DFT results

Boltzmann equation in r²SCAN+rVV10 predicts that olivine-type Ca2SiSe4 has a coherence fraction κC/(κP + κC) at room temperature from r2SCAN BTE calculations of 8.80 %, a κL,max/κL,min at room temperature (r2SCAN, BTE) of 2.03, a minimum principal component of κph(300 K) from the BTE at the r²SCAN level of 1.55 W/m-K, a r2SCAN Boltzmann-equation mean phonon linewidth relative to frequency at room temperature of 1.66 % and an orientation-averaged phonon thermal conductivity at room temperature from r²SCAN Boltzmann transport calculations of 2.36 W/m-K.
Boltzmann equation in r²SCAN predicts that La2ZnO4 (space group Pnma) has a coherence fraction κC/(κP + κC) at room temperature from r2SCAN BTE calculations of 10.12 %, a κL,max/κL,min at room temperature (r2SCAN, BTE) of 1.66, a minimum principal component of κph(300 K) from the BTE at the r²SCAN level of 2.72 W/m-K, a r2SCAN Boltzmann-equation mean phonon linewidth relative to frequency at room temperature of 3.38 % and an orientation-averaged phonon thermal conductivity at room temperature from r²SCAN Boltzmann transport calculations of 3.69 W/m-K.